First-principles data

At the rev-vdW-DF2 level, Np4O4I3Br in I4mm shows a volume of the unit cell of 558.2 Å³ and a number of atoms in the cell of 24.
According to WC, ScHf2B6 in P6/mmm has a volume of the unit cell (Z = 1) of 88.15 Å³ and a volume per atom of 9.794 Å³.
According to TM, HfTaInAl in P4mm has a cell volume of 74.29 Å³, a number of atoms in the cell of 4 and a volume per atom of 18.57 Å³.
According to r²SCAN+rVV10, Mn2PtTe3I2 in P-3m1 has a unit cell volume (16 atoms) of 451.5 Å³.
At the DFT-PBE level, LaIr2B2C in I4/mmm shows a unit cell volume (12 atoms) of 159.0 Å³.
According to DFT-r2SCAN, RuVO4 in Cm has a unit cell volume of 245.5 Å³ and a number of formula units Z of 4.
At the DFT-r2SCAN level, YIn3O6 in Pmc2_1 shows a cell volume V of 254.8 Å³ and a number of formula units Z of 2.
At the DFT-PBEsol level, Fe2Ge4SeTe5 in C2/m shows a cell volume V of 544.3 Å³ and a number of formula units Z of 2.
At the vdW-DF3-opt2 level, AgBC4N4 in P-43m shows a unit cell volume of 187.0 Å³ and a number of atoms in the cell of 10.
According to r²SCAN+rVV10, Y2SeS2 in Immm has a conventional cell volume (10 atoms) of 272.8 Å³.
According to DFT-HSE06, Ga2Si2O7 in P2_1/c has a unit cell volume of 242.9 Å³, a number of formula units Z of 2 and a volume per atom of 11.04 Å³.
According to DFT-r2SCAN, Ti4CoIr in Pmn2_1 has a cell volume (12 atoms) of 187.8 Å³.